Within DFT-r2SCAN, Pr6Fe13Ag (I4/mcm, No. 140) is found to have a total mag. moment w/o 4f contribution of 0.00 μB per formula unit.
Rb2Nd2PaS6 (C2/m) was studied in r2SCAN+rVV10, where its total mag. moment w/o 4f contribution equals 1 μB per formula unit and its magnetization excluding 4f moments equals 0.034 T.
Within r2SCAN+U, NdVO3 (P-1, No. 2) is found to have a total mag. moment w/o 4f contribution of 0.00 μB per formula unit.
Within r2SCAN+rVV10, Cs2Er2NpSe6 (C2/m, No. 12) is found to have a total mag. moment w/o 4f contribution of 0.00 μB per formula unit.
Pr3Os2O10 (C2/m, No. 12) was studied in DFT-r2SCAN, where its total mag. moment w/o 4f contribution equals 0.00 μB per formula unit.
Nd2Mn3Cu9P7 (P-6, No. 174) was studied in DFT-r2SCAN, where its total mag. moment w/o 4f contribution equals 4.8 μB per formula unit, its magnetization excluding 4f moments equals 0.18 T and its P(EF) in % without 4f magnetic moments equals 3.
Within DFT-r2SCAN, Nd3OsO7 (Cmcm, No. 63) is found to have a total mag. moment w/o 4f contribution of 0.00 μB per formula unit.